First-principles data

Within r²SCAN, Tl_In (site 3 of 3) in Sr2AuIn3 [Cm, No. 8] (substitution level 1/12) is found to have a density of states within about 0.4 eV of the Fermi level of 0.433 states/eV per atom.
Within HSE, Zr6FeSb2 [P-62m] is found to have a density of states within about 0.4 eV of the Fermi level of 0.655 states/eV per atom.
Within GGA-PBEsol, a neutral Hf vacancy in HfCu4Zn [F-43m] (24-atom cell) is found to have a density of states within about 0.4 eV of the Fermi level of 0.448 states/eV per atom.
NbCu3Al8 [C222, No. 21] (at 12 GPa) was studied in GGA-PBEsol, where its density of states within about 0.4 eV of the Fermi level equals 0.328 states/eV per atom.